orthorhombic NiSb2(010)/rhombohedral Th3N4(01-15) contact; r²SCAN+rVV10 with HSE06 band edges (remark: this method failed a lab check: a barrier's change between two metals on one substrate); Φ_Bn: 1.32 eV; Φ_Bp: 0.917 eV
P63/mmc Hf(0001) on Fd-3m C(111), fit 3; r²SCAN+rVV10 with HSE06 band edges (remark: this method failed a lab check: a barrier's change between two metals on one substrate); Φ_Bn: 4.09 eV; Φ_Bp: 1.22 eV
orthorhombic W2C(101)/cubic ScPdSb(110) contact; r²SCAN+rVV10 with HSE06 band edges (remark: this method failed a lab check: a barrier's change between two metals on one substrate); Φ_Bn: 0.471 eV; Φ_Bp: -0.0714 eV
TiAl(101) coating on KBr(001); r²SCAN+rVV10 with HSE06 band edges; Φ_Bn: 1.46 eV
interface between Zr2Cu and H-terminated diamond(100); r²SCAN with HSE06 band edges (remark: this method failed its lab check); Φ_Bn: 4.18 eV; Φ_Bp: 1.12 eV
hexagonal Pd2Si(10-10)/tetragonal MgH2(100) contact; r²SCAN+rVV10 with HSE06 band edges (remark: this method failed a lab check: a barrier's change between two metals on one substrate); Φ_Bn: 1.76 eV; Φ_Bp: 3.12 eV
hexagonal WC(10-10)/orthorhombic Sb2Se3(100) contact; r²SCAN+rVV10 with HSE06 band edges (remark: this method failed a lab check: a barrier's change between two metals on one substrate); Φ_Bn: 1.04 eV; Φ_Bp: 0.30 eV
monolayer MoSe2 on RuAl(110); r²SCAN+rVV10 with HSE06 band edges (remark: this method failed a lab check: a barrier's change between two contacts, against spectra); Φ_Bn: 0.81 eV; Φ_Bp: 0.995 eV
Rh(001) on Si3N4(0001) (β-silicon nitride structure); r²SCAN+rVV10 with HSE06 band edges; Φ_Bn: 4.18 eV
hexagonal SrAg5(0001)/rhombohedral B6P(0001) contact; r²SCAN+rVV10 with HSE06 band edges (remark: this method failed a lab check: a barrier's change between two metals on one substrate); Φ_Bn: 1.53 eV; Φ_Bp: 1.67 eV
orthorhombic Fe3C(010)/trigonal BaMg2As2(0001) contact; r²SCAN+rVV10 with HSE06 band edges (remark: this method failed a lab check: a barrier's change between two metals on one substrate); Φ_Bn: 0.440 eV; Φ_Bp: 1.13 eV
interface between Mo3Si and Si(110), with interfacial Zn; r²SCAN with HSE06 band edges (remark: this method failed its lab check); Φ_Bn: 0.47 eV; Φ_Bp: 0.64 eV
interface between Al and Si(100); r²SCAN with HSE06 band edges (remark: this method failed a lab check: a barrier's change between two contacts on one III–V crystal; this method failed a lab check: a barrier's change between two nitrides or other such compounds on Si or Ge); Φ_Bn: 0.567 eV; Φ_Bp: 0.552 eV; vs expt.: Al on Si: Schottky barrier for electrons 0.69 eV (n-type), Schottky barrier for holes 0.58 eV (p-type)
interface between WSi2 and In2AsP(001); r²SCAN with HSE06 band edges (remark: this method failed a lab check: a barrier's change between two contacts on one III–V crystal; this method failed a lab check: a barrier's change between two nitrides or other such compounds on Si or Ge); Φ_Bn: 0.01 eV; Φ_Bp: 0.74 eV
rhombohedral Ti5Al2C3(0001)/hexagonal MoS2(0001) contact; r²SCAN+rVV10 with HSE06 band edges (remark: this method failed a lab check: a barrier's change between two metals on one substrate); Φ_Bn: 0.52 eV; Φ_Bp: 0.93 eV
GaN channel with a Sc2Si2O7 dielectric; r²SCAN with hybrid band edges (remark: a learned potential made the glass; this method failed a lab check: barrier for electrons); electron tunneling barrier: 2.729 eV
orthorhombic Fe3C(110)/rhombohedral RbYS2(10-14) contact; r²SCAN+rVV10 with HSE06 band edges (remark: this method failed a lab check: a barrier's change between two metals on one substrate); Φ_Bn: 0.945 eV; Φ_Bp: 2.28 eV
P-3m1 Co2AlSi2(0001) on Fd-3m C(111); r²SCAN+rVV10 with HSE06 band edges (remark: this method failed a lab check: a barrier's change between two metals on one substrate); Φ_Bn: 4.05 eV; Φ_Bp: 1.25 eV
monoclinic CoGe(001)/orthorhombic Rb2Se3(010) contact; r²SCAN+rVV10 with HSE06 band edges (remark: this method failed a lab check: a barrier's change between two metals on one substrate); Φ_Bn: 0.28 eV; Φ_Bp: 1.27 eV
cubic Cu(111)/cubic BaF2(111) contact; r²SCAN+rVV10 with HSE06 band edges (remark: this method failed a lab check: a barrier's change between two metals on one substrate); Φ_Bn: 3.27 eV; Φ_Bp: 5.57 eV
monolayer HfS2 on NbS2; r²SCAN+rVV10 with HSE06 band edges (remark: this method failed a lab check: a barrier's change between two contacts, against spectra); Φ_Bn: 1.284 eV; Φ_Bp: 0.769 eV
tetragonal FeNi(100)/cubic GaN(110) contact; r²SCAN+rVV10 with HSE06 band edges (remark: this method failed a lab check: a barrier's change between two metals on one substrate); Φ_Bn: 1.16 eV; Φ_Bp: 1.84 eV
cubic YRh2(110)/monoclinic InTaO4(110) contact; r²SCAN+rVV10 with HSE06 band edges (remark: this method failed a lab check: a barrier's change between two metals on one substrate); Φ_Bn: 0.740 eV; Φ_Bp: 4.62 eV
interface between LaGe and N-terminated diamond(110); r²SCAN with HSE06 band edges (remark: this method failed its lab check); Φ_Bn: 2.75 eV; Φ_Bp: 2.54 eV